{"formula": "In4Sn", "sg": "P-3m1", "xc": "r2SCAN+rVV10, for the best-conducting or the mean polarisation", "lowest plasmon resonance energy (max-conductivity or avg. polarization) [eV]": 11.61}
{"formula": "stumpflite (PtSb)", "case": "wavelength: 1064, thickness: 10", "xc": "PBEsol, for the best-conducting or the mean polarisation", "remark": "above a zero of ε1 at 3.31 eV that is too damped to count", "lowest plasmon resonance energy (max-conductivity or avg. polarization) [eV]": 16.90}
{"formula": "Ra2Cd6As5", "sg": "R-3m", "xc": "r2SCAN+rVV10, for the best-conducting or the mean polarisation", "remark": "above a zero of ε1 at 0.91 eV that is too damped to count", "lowest plasmon resonance energy (max-conductivity or avg. polarization) [eV]": 10.12}
{"formula": "SrPdSn₃", "sg": "I4mm", "xc": "r2SCAN, for the best-conducting or the mean polarisation", "lowest plasmon resonance energy (max-conductivity or avg. polarization) [eV]": 12.40}